## Ca3Ga2N4 in C2/c, at 600 K
r²SCAN results
frequency below which heat is carried (50%): 72 cm-1
frequency below which heat is carried (90%): 248 cm-1

## Y2CS in R-3m, T/K = 600
r²SCAN results
frequency below which heat is carried (50%): 95 cm-1
frequency below which heat is carried (90%): 224 cm-1

## V3Si2O8 in Pc, T/K = 600
r2SCAN+U results
frequency below which heat is carried (50%): 89 cm-1
frequency below which heat is carried (90%): 215 cm-1

## MgSnN2 in I-42d, T/K = 300
r²SCAN results
frequency below which heat is carried (50%): 69 cm-1
frequency below which heat is carried (90%): 147 cm-1

## CaAl2Se4 in Cccm, T/K = 300
r2SCAN+rVV10 results
frequency below which heat is carried (50%): 54 cm-1
frequency below which heat is carried (90%): 172 cm-1

## Sn5Se7 in C2/m, T/K = 300
r2SCAN+rVV10 results
frequency below which heat is carried (50%): 36 cm-1
frequency below which heat is carried (90%): 97 cm-1

## YCuHfS4 in Imma, at 300 K
r²SCAN results
frequency below which heat is carried (50%): 34 cm-1
frequency below which heat is carried (90%): 112 cm-1

## Bi3(TeO6)(BO3) in P6_3, T/K = 600
r²SCAN results
frequency below which heat is carried (50%): 34 cm-1
frequency below which heat is carried (90%): 149 cm-1

## Sr2Pd3O8 in C2/m, T/K = 600
r²SCAN results
frequency below which heat is carried (50%): 61 cm-1
frequency below which heat is carried (90%): 196 cm-1

## Sr2Ta2O7 in C2/m, T/K = 300
r²SCAN results
frequency below which heat is carried (50%): 40 cm-1
frequency below which heat is carried (90%): 209 cm-1

## La2Pt2O7 in Fd-3m, T/K = 300
r²SCAN results
frequency below which heat is carried (50%): 49 cm-1
frequency below which heat is carried (90%): 166 cm-1

## Zn2NiSeO6 in C2/c, T/K = 300
r2SCAN+U results
frequency below which heat is carried (50%): 57 cm-1
frequency below which heat is carried (90%): 118 cm-1

## Sc3AsTe3 in P2_1/m, T/K = 300
r2SCAN+rVV10 results
frequency below which heat is carried (50%): 45 cm-1
frequency below which heat is carried (90%): 107 cm-1

## RbMgP in P4/nmm, T/K = 300
r2SCAN+rVV10 results
frequency below which heat is carried (50%): 49 cm-1
frequency below which heat is carried (90%): 219 cm-1

## SrVTeO6 in P-31c, at 300 K
r²SCAN results
frequency below which heat is carried (50%): 62 cm-1
frequency below which heat is carried (90%): 181 cm-1

## Hg2As3Br in C2/c, T/K = 300
r2SCAN+rVV10 results
frequency below which heat is carried (50%): 26 cm-1
frequency below which heat is carried (90%): 166 cm-1